DFT results

SevenNet-l3i5 (machine-learned potential) run on CaLa2O6Zr (space group #146) finished: atomic volume = 15 Å^3/atom